With r2SCAN with spin–orbit coupling, we obtain for free holes in SnAsO4F [Pnma] a Seebeck coefficient at 900 K and a carrier concentration of 1e+18 cm⁻³ of 816 uV/K, a Seebeck coefficient at 900 K and a carrier concentration of 1e+19 cm⁻³ of 617 uV/K, a Seebeck coefficient at 900 K and a carrier concentration of 1e+20 cm⁻³ of 419 uV/K and a Seebeck coefficient at 900 K and a carrier concentration of 1e+21 cm⁻³ of 222 uV/K.
Calculations on free holes in rhombohedral BiAgSe2 [R-3m] with HSE06 with spin–orbit coupling yield a Seebeck coefficient at room temperature and a carrier concentration of 1e+18 cm⁻³ of 554 uV/K, a Seebeck coefficient at room temperature and a carrier concentration of 1e+19 cm⁻³ of 360 uV/K, a Seebeck coefficient at room temperature and a carrier concentration of 1e+20 cm⁻³ of 187 uV/K and a Seebeck coefficient at room temperature and a carrier concentration of 1e+21 cm⁻³ of 67 uV/K.